Simulation summary

Crystal	Symmetry	Method	Remark	Result
Mo2Se3Te5W2	Pm, no. 6	r2SCAN+rVV10	-	cell volume 292.1 Å³; number of formula units Z 1; volume per atom 24.34 Å³
marcasite-type ruthenium diarsenide	Pnnm, no. 58	r2SCAN+rVV10	-	cell volume (6 atoms) 100.3 Å³
SiSn	Pmma	LAK	-	volume of the conventional unit cell 112.6 Å³; number of atoms in the cell 4
CdO6Sn2Zn	R3, no. 146	LDA	-	cell volume V (hexagonal axes) 355.0 Å³; number of formula units Z 3
Eu2HfO5	Imm2, no. 44	r²SCAN	-	unit cell volume 226.7 Å³; number of atoms in the cell 16; volume per atom 14.17 Å³
TlCu2IBr2	P21/m	r2SCAN+rVV10	-	unit cell volume 321.5 Å³; number of atoms in the cell 12
I7STa3	P3m1, no. 156	r2SCAN+rVV10	-	unit cell volume (Z = 1) 335.7 Å³
Se3SnSr2	C2/c, no. 15	r2SCAN+rVV10	-	unit cell volume (24 atoms) 711.4 Å³
O5WZr	Pm, no. 6	PET-OMat-S (machine-learned potential)	-	volume of the unit cell 100.7 Å³; number of formula units Z 1
Ni3Sc3Y2	P4/mmm, no. 123	r²SCAN	-	cell volume (16 atoms) 320.3 Å³; volume per atom 20.02 Å³
GeIn2Na2Se6	Cc, no. 9	PBE	-	unit cell volume 1342 Å³; number of formula units Z 4; volume per atom 30.50 Å³
face-centered cubic mercury	-	PBE	doubtful	volume of the unit cell (4 atoms) 124.2 Å³
InScSn	Cmcm, no. 63	r²SCAN	-	unit cell volume 278.4 Å³; number of formula units Z 4
mercurous tungstate	C2/c, no. 15	r²SCAN	-	cell volume V 586.9 Å³; number of formula units Z 4
Y4N2Te3	C2/m	r²SCAN	-	cell volume V 456.8 Å³; number of atoms in the cell 18
Hg5S2Te3	I-4m2, no. 119	r²SCAN	-	unit cell volume 630.4 Å³; number of atoms in the cell 20; volume per atom 31.52 Å³